Computed values

The (001) surface of LaNi4In6 (I-42m) (4.7 Å film) was studied in DFT (r2SCAN), where its average nearest-neighbor distance ⟨d<sub>NN</sub>⟩ equals 2.574 angstrom, its slab thickness d between the centres of the outermost atoms equals 4.080 angstrom and its shortest interatomic distance d<sub>min</sub> equals 2.468 angstrom.
Within DFT (r2SCAN), tetragonal Ca<sub>2</sub>Ni<sub>4</sub>GeSi<sub>3</sub> (P-4m2, #115) is found to have a number of 3d electrons per nickel atom in filled states of 8.9, a Ni 3d-band center vs. E<sub>F</sub> (occupied states) of -2.28 eV, a number of 4s electrons per germanium atom in filled states of 1.5, a Ge 4s-band center vs. E<sub>F</sub> (occupied states) of -9.13 eV, a number of 4p electrons per germanium atom in filled states of 3.2 and a Ge 4p-band center vs. E<sub>F</sub> (occupied states) of -3.74 eV.